CdAg$_{2}$Mg [Fm$\bar{3}$m]
functional: r2SCAN
net moment per formula unit: 0.00 μB

KSeO$_{3}$ [P2$_{1}$/m]
functional: r2SCAN
net magnetic moment: 0.00 μB per formula unit

Sc$_{2}$CO [P$\bar{6}$m2]
functional: r2SCAN
total spin moment: 0.00 μB/formula unit

Nb$_{8}$Ba$_{5}$TlKO$_{26}$ [P4/mmm]
functional: r2SCAN
magnetic moment: 0.00 μB/formula unit

NiAg$_{4}$ [C2/m]
functional: PBEsol
remark: doubtful
total magnetic moment: 0.07 μB per formula unit

TiPbO$_{4}$ [Cmm2]
functional: r²SCAN+rVV10
total magnetic moment per formula unit: 0.00 μB

dimanganese arsenide [P4/nmm]
functional: r2SCAN
remark: the magnetic order is undecided
magnetic moment: 0.00 μB per formula unit

manganese tetraboride [P2$_{1}$/c]
functional: PBE+D3
magnetic moment: 0.00 μB/formula unit

Nb$_{2}$CeSr$_{2}$N$_{6}$ [I4/mmm]
functional: r2SCAN
total spin moment: 0.00 μB per formula unit

Al$_{7}$Cr$_{4}$Nb [P4/mmm]
functional: r2SCAN
total spin moment per formula unit: 0.00 μB

Al$_{4}$NiTi$_{2}$Si$_{2}$ [I4/mmm]
functional: r2SCAN
M$_{tot}$ per f.u.: 0.00 Bohr magnetons

TaSnS$_{2}$ [P6$_{3}$/mmc]
functional: PBE
total magnetic moment: 0.00 μB per formula unit

CoICl [Cc]
functional: r²SCAN+rVV10
net magnetic moment: 0.00 μB per formula unit

tetragonal dimanganese boride
functional: r2SCAN
total magnetic moment: 0.08 μB per formula unit

Co$_{9}$Ru$_{2}$Mn$_{4}$Si$_{5}$ [R$\bar{3}$m]
functional: PBE
remark: another spin order may be lower
total spin moment: 21.78 μB/formula unit

wurtzite-derived MoZn$_{3}$N$_{4}$
functional: r²SCANh
magnetic moment: 0.00 μB per formula unit